Computed values

Compound; Space group; System; Theory; Hole mobility at 300 K (AMSET) [cm²/Vs]; S (AMSET, p = 10¹⁹ cm⁻³, T = 300 K) [μV/K]; AMSET-calculated p-type power factor maximized over carrier concentration at 300 K [μW/(cm K²)]
KMgH3; Pm-3m; temperature: 300, carriers: holes, doping: 19; AMSET in r2SCAN; 291; 360; 25.0